Simulation summary

Compound & Symmetry & Case & Theory & Remark & Result \\
\hline
tetragonal potassium actinium selenide (KAcSe4) & P4/nbm & - & r2SCAN+rVV10 & - & NN Se–Se separation 2.40 Å; closest Ac–Se contact distance 3.20 Å; closest K–Se contact distance 3.43 Å \\
BPS4 & I222 & Be on B's site, in the growth that favours it most & r2SCAN+rVV10 with HSE06 band edges & further charges may be stable & defect formation energy at the valence band maximum (q = +1) 1.71 eV; defect formation energy at the valence band maximum (q = 0) 0.91 eV; defect formation energy at the valence band maximum (q = -1) 1.86 eV \\
tetragonal intermetallic Sc4RuZn3 & P4/mmm & - & r²SCAN & - & plasma energy ħω_p 4.63 eV; rms electron group velocity at EF 4.94 ×10⁵ m/s; ρ·λ 11.9 ×10⁻¹⁶ Ω m²; ωp,min 4.57 eV; largest intraband plasma frequency 4.76 eV; resistivity–mean free path product along the best axis 11.5 ×10⁻¹⁶ Ω m² \\
rhombohedral magnesium aluminum selenide (MgAl2Se4) & R-3m & magnesium-on-aluminum antisite (MgAl) & HSE & further charges may be stable & (0/-1) level relative to the valence band maximum 0.31 eV; (0/-1) level's depth below the conduction band minimum 1.77 eV \\
LiCdBO3 & P-6 & at 600 K & r²SCAN & - & median phonon group velocity (heat-carrying modes, κ_max direction) 2.8 km/s; median relaxation time τ of the heat carriers in the direction of maximum thermal conductivity 2.9 ps \\
Rb2ThF6 & P-62m & - & r²SCAN & signs depend on the cell's orientation & SHG coefficient d11 -0.46 pm/V \\
amorphous Hf0.91Al0.09OxNy (N/(N+O) = 0.5) & - & - & r²SCAN & a learned potential made the glass & DC dielectric constant 24.0 \\
orthorhombic silver(III) oxide (Ag2O3) & Fdd2 & (010)-oriented surface, top layer O, then Ag, from the bulk band edges & r²SCAN & - & surface electron affinity χ 6.1 eV \\
triclinic Mn3GeS7 & P1 & - & r2SCAN+rVV10 & - & second-order elastic constant C45 -1.5 GPa; second-order elastic constant C46 -3.5 GPa; second-order elastic constant C56 -0.2 GPa \\
tetragonal Sr2AlHO3 & I4mm & - & r²SCAN & - & ab-plane effective electron mass 1.0 m₀; me* along c 46 m₀ \\
Ba2AgIn4Sn3 & P-4m2 & - & r²SCAN & - & unscreened Drude plasma energy 3.12 eV; lowest principal unscreened plasma frequency 1.21 eV; lowest plasmon energy ħω_pl 10.71 eV; LSPR quality factor −ε′/ε″ (λ = 633 nm) 0.01; solar absorptance αs (opaque) 39 %; light transmittance τv of a 10 nm layer 20 % \\
cubic Ba2CaSeO6 & Fm-3m & - & HSE & - & calculated Eg 4.3 eV \\